Simulation summary

Compound	Space group	System	experiment	Method	Remark	Result
TiWO₄ (titanium tungsten oxide)	P2₁/m	-	-	r²SCAN	-	density 7.60 g/cc; decomposition energy ΔEd (compound minus competing phases) 22 meV/atom; cohesive energy of the solid 6.69 eV atom⁻¹
SrAl₂(PO₄)₂F₂	P2₁2₁2₁	hole transport	-	r2SCAN+SOC	The holes are so heavy that they may hop rather than move in bands, which the calculation assumes	peak thermoelectric power factor per relaxation time at 300 K 6.3 ×10¹⁰ W/(m K² s); peak thermoelectric power factor per relaxation time at 600 K 9.7 ×10¹⁰ W/(m K² s); peak thermoelectric power factor per relaxation time at 900 K 10 ×10¹⁰ W/(m K² s)
HoMoB₄ (holmium molybdenum boride)	Pbam	V(Ho), at the allowed chemical potentials that minimize its formation energy	-	r2SCAN with HSE06 band edges	further charges may be stable	formation energy (charge -2, Fermi level at VBM) 4.60 eV; formation energy (charge -3, Fermi level at VBM) 5.08 eV
strontium scandate	Fd3̄m	-	-	r²SCAN	-	theoretical energy band gap 4.07 eV
TaCuSi	I4/mmm	-	-	a learned potential, on a structure that the potential relaxed and DFT didn't	-	mean atomic volume of the structure optimised with a machine-learned potential and not with DFT 13.81 A^3/atom; ΔEf with both energy and relaxation from an ML potential instead of DFT -0.401 eV atom⁻¹; energy relative to competing phases from a machine-learning potential, on a geometry optimized with the potential but not with DFT 15 meV/atom
P-3m1 Ag2F(01-11) on P42/mnm SnO2(100)	-	-	-	r2SCAN+rVV10	-	shortest interatomic distance across the interface 2.02 angstrom; interfacial dipole -1.40 eV
Ba₂CaF₆ (barium calcium fluoride)	Immm	Hᵢ	-	DD-RSH-CAM	-	trap level Et − Ev (+1/-1) 8.57 eV; trap depth Ec − Et (+1/-1) 3.78 eV
SbP₂O₆F₂	P3̄	-	-	r2SCAN+rVV10	-	EFG tensor eigenvalue Vzz for Sb 0.31 ×10²¹ V/m²; asymmetry parameter of the electric field gradient at Sb 0.00; size of the Sb NMR quadrupolar coupling CQ 4.12 MHz; highest ν_NQR(Sb) 1.24 MHz; EFG tensor eigenvalue Vzz for P 4.58 ×10²¹ V/m²; asymmetry parameter of the electric field gradient at P 0.00
intermetallic CaSc₄In₅	P4/mmm	-	-	r²SCAN	-	shear modulus 24.2 GPa; E-modulus 64.3 GPa; Poisson's ratio ν 0.33; density 5.63 g/cc; bulk modulus −V(∂P/∂V) 61.6 GPa; universal anisotropy 8.5
TlAcGeS₄	P2₁/m	-	-	r2SCAN+rVV10	-	E_hull 0.0 meV/atom; cohesive energy of the solid 4.48 eV atom⁻¹; density 5.61 g/cc; formation energy with SOC -1.235 eV atom⁻¹
intermetallic Pd₉PtZn₂	P4/mmm	-	-	r²SCAN	-	shear modulus 50.0 GPa; E-modulus 137 GPa; Poisson's ratio ν 0.37; density 12.1 g/cc; bulk modulus −V(∂P/∂V) 183 GPa; universal anisotropy 1.2
InVO4	Cmcm	at 600 K	-	r²SCAN	-	κph 5.5 W m⁻¹ K⁻¹; phonon thermal conductivity of the isotopically pure crystal 5.5 W m⁻¹ K⁻¹; lattice thermal conductivity at a crystallite size of 100 nm 3.7 W m⁻¹ K⁻¹; lattice component of thermal diffusivity 2.0 mm²/s; CV 2.77 MJ/(m³ K); anharmonic phonon linewidth as a percentage of phonon frequency (weighted by heat capacity) 3.4
NiTaO₄ (nickel tantalum oxide)	I4₁md	(110) facet, 11.6-Å-thick slab	-	GGA-PBEsol	-	magnetic moment 0.17 μB/atom
Rb₂CrTe₃O₁₂	R3̄m	-	-	r2SCAN shifted to the HSE06 gap	-	theoretical absorption onset relative to the band gap 0.20 eV; E_onset (direct absorption, α = 10/μm) 2.72 eV; α_direct at λ = 589 nm 0.00 per μm; ideal solar cell efficiency for a 0.5 μm thick absorber with direct absorption only 8.1 %
BaHI₃O₉	P2₁/c	F(O), Wyckoff position 4e at (0.34, 0.7, 0.74)	-	DD-RSH-CAM	-	trap level Et − Ev (+1/-1) 3.63 eV; trap depth Ec − Et (+1/-1) 2.51 eV
Sr₄MgZnAl₂In₄	P1	-	-	HISS	-	theoretical energy band gap 0.00 eV
AlB₂N₂P	I4̄m2	-	-	LDA	-	hole effective mass (harmonic mean over directions) 0.404 m_0
Ga5N3P2	R3m	+3% biaxial strain in the (0001) plane, other dimensions held	-	GGA-PBEsol	-	N(E) within ~0.2 eV of EF 0.050 states/eV per atom; ΔE vs. the undeformed cell 21.21 meV/atom; average in-plane stress (tensile positive) 7.361 GPa
GaAl₃O₆ (gallium aluminum oxide)	P1̄	Alᵢ	-	r2SCAN with HSE06 band edges	further charges may be stable	trap level Et − Ev (+3/+1) 3.92 eV; trap depth Ec − Et (+3/+1) 1.84 eV
Hf₄FeN₂ (hafnium iron nitride)	Cmcm	-	-	r²SCAN	-	incompressibility 196 GPa
RbNaMgP2O7	Pna21	-	-	r2SCAN shifted to the HSE06 gap	-	index of refraction for a-polarized light (589 nm) 1.51; real part of the refractive index for E ∥ b at 589 nm 1.52; RI at 589 nm (along c) 1.51
Ag2MgMnO4	P2/m	-	-	r2SCAN+U	-	E_form -1.61 eV atom⁻¹
C₁₆H₁₄F₃N₅O	P2₁	-	-	r2SCAN+rVV10	-	EFG tensor eigenvalue Vzz for O 16.1 ×10²¹ V/m²; asymmetry parameter of the electric field gradient at O 0.96; size of the O NMR quadrupolar coupling CQ 9.97 MHz; highest ν_NQR(O) 2.66 MHz
RbCeNiS3	Cmcm	-	-	r2SCAN+rVV10	-	elastic stiffness C44 9.4 GPa; elastic stiffness C55 30.2 GPa; elastic stiffness C66 20.7 GPa
MnFe₂Si (manganese iron silicide)	Fm3̄m	biaxial ε∥ = -0.8%, (110) plane	unstrained MnFe2Si (L2_1, Fm-3m): saturation moment per atom 0.583 μB	r²SCAN	-	magnetic moment 0.75 μB/atom
Ba₃Sn₂Te₆ (barium tin telluride)	R3̄c	-	-	HSE06	-	cell volume per atom 42.8 A^3/atom
Ca₂SnPtO₆ (calcium tin platinum oxide)	C2/m	-	-	TASK	doubtful	electron effective mass 1.30 m_0
La₃CuSnS₇ (lanthanum copper tin sulfide)	P6₃	600 K	-	r²SCAN	-	κph 0.99 W m⁻¹ K⁻¹; phonon thermal conductivity of the isotopically pure crystal 1.0 W m⁻¹ K⁻¹; lattice thermal conductivity at a crystallite size of 100 nm 0.80 W m⁻¹ K⁻¹; lattice component of thermal diffusivity 0.58 mm²/s; CV 1.72 MJ/(m³ K); anharmonic phonon linewidth as a percentage of phonon frequency (weighted by heat capacity) 5.1
YbSnBr₄ (ytterbium tin bromide)	P2/m	-	-	r2SCAN+SOC	-	spin-orbit-induced spin splitting in the valence band 0.00 meV; k-linear spin-splitting coefficient of the valence band 0.00 eV Å; SOC-induced conduction-band spin splitting 0.00 meV; SOC-induced spin-splitting parameter α (conduction band) 0.00 eV Å
SrB₂H₆	R3m	-	-	r2SCAN+rVV10	-	E_hull 27 meV/atom; cohesive energy of the solid 3.60 eV atom⁻¹; density 2.09 g/cc
Rb3Mg2USe6	C2/m	-	-	r2SCAN+rVV10 shifted to the HSE06 gap	-	refractive index in the long-wavelength limit 2.30; ion-clamped dielectric constant 5.30; real refractive index (589 nm) 2.52; birefringence Δn at long wavelengths 0.121; birefringence Δn at 589 nm 0.215; E_onset (direct absorption, α = 1/μm) 2.52 eV
RbNaZnF₆ (rubidium sodium zinc fluoride)	P312	-	-	GGA-PBEsol	-	isotropic shear modulus μ (Hill approximation) 7.75 GPa; isotropic Young's modulus in the Voigt–Reuss–Hill (VRH) scheme 20.72 GPa; elastic stiffness constant C11 36.01 GPa; elastic stiffness constant C12 22.54 GPa; elastic stiffness constant C13 14.71 GPa; elastic stiffness constant C33 23.35 GPa